DFT results

Sc2Mn4Al3C3 in C2/c by r2SCAN => magnetic moment 1.42 μB per formula unit
AlMn9 in R-3m, no. 166 by r2SCAN => magnetic moment 3.7 μB/formula unit
IrP2Ti6 in P-62m, no. 189 by r2SCAN => magnetic moment 0.00 μB/formula unit
KRbS in Pnma, no. 62 by r2SCAN => magnetic moment per formula unit 0.00 μB
B6Ni21U2 in Fm-3m, no. 225 by r2SCAN (remark: the magnetic order is undecided) => magnetic moment per formula unit 0.74 μB
CoGe2Ni2Ti in P4mm, no. 99 by LDA+SOC (remark: another spin order may be lower) => net magnetic moment 1.12 μB per formula unit
pseudo-hollandite Cr5RbSe8 by r2SCAN => net magnetic moment 15.00 μB/formula unit
K2Mn2O3 in P2_1/c, no. 14 by PBE+U => net moment 0.00 μB/formula unit